We ran r2SCAN+rVV10 on CdSb2F8 (C2/m, monoclinic) and found that its electron effective mass m_e* along the b direction is 0.70 m₀, its electron effective mass in a direction tilted 18 degrees from the c axis is 1.1 m₀ and its effective electron mass at 18° to the a* axis is 6.2 m₀.
When Tl3SrCd2F9 (P-3m1) is calculated with r2SCAN, the m_e* (∥ ab) is 0.61 m₀ and the m_e* along c is 0.58 m₀.
We ran r2SCAN on Na3Tl3PdO8 (R-3m, rhombohedral) and found that its m_e* (∥ ab) is 0.41 m₀ and its m_e* along c is 0.46 m₀.
When C6H14Cl6N2Pt (R-3m, rhombohedral) is calculated with r2SCAN+rVV10, the m_e* (∥ ab) is 5.7 m₀ and the m_e* along c is 17 m₀.
We ran r2SCAN on Na3PrTm2S6 (C2/m, monoclinic) and found that its conduction-band effective mass along a is 0.51 m₀, its electron effective mass m_e* along the b direction is 0.51 m₀ and its out-of-plane (⊥ ab) electron effective mass m* is 0.73 m₀.
When CsRbNaBi (P6_3mc, hexagonal) is calculated with r2SCAN+rVV10, the m_e* (∥ ab) is 0.12 m₀ and the m_e* along c is 0.18 m₀.
When KSbP2S6 (P2_1, monoclinic) is calculated with r2SCAN, the electron effective mass m_e* along the b direction is 1.5 m₀, the effective electron mass at 15° to the a* axis is 9.2 m₀ and the electron effective mass in a direction tilted 15 degrees from the c axis is 17 m₀.
We ran r2SCAN+rVV10 on C15H18O2 (P-1, triclinic) and found that its electron effective mass m_e* at 10° from a is 1.7 m₀, its electron effective mass at 11° from [011] is 3.8 m₀ and its electron effective mass at 10° from [1−11] is 15 m₀.
When Cs3Ca2CdCl9 (P-3m1, trigonal) is calculated with r2SCAN+rVV10, the m_e* (∥ ab) is 0.74 m₀ and the m_e* along c is 0.81 m₀.
When Cs2Tb6N2Te7 (C2/m, monoclinic) is calculated with r2SCAN+rVV10, the electron effective mass m_e* along the b direction is 0.19 m₀, the electron effective mass m_e* at 13° from a is 1.3 m₀ and the conduction-band effective mass at 13° from the normal to the (001) plane is 1.6 m₀.
When C15H11Cl2NO2 (P-1, triclinic) is calculated with r2SCAN+rVV10, the electron effective mass m_e* at 26° from a is 2.2 m₀, the electron effective mass along [1−10] is 4.4 m₀ and the out-of-plane (⊥ ab) electron effective mass m* is 44 m₀.
We ran r2SCAN+U on KMnH2BP2O9 (P2_1/c, monoclinic) and found that its electron effective mass m_e* along the b direction is 0.54 m₀, its electron effective mass in a direction tilted 7 degrees from the c axis is 0.56 m₀ and its effective electron mass at 7° to the a* axis is 0.57 m₀.